Calculated properties

NaPtGe₂As [I4mm], spin-orbit: if heavy by the Boltzmann equation for a metal (r2SCAN, scaled by Ziman's formula, with PBEsol's spin-orbit correction) → phonon-limited electrical resistivity at 77 K from the Ziman formula 10.61 μΩ cm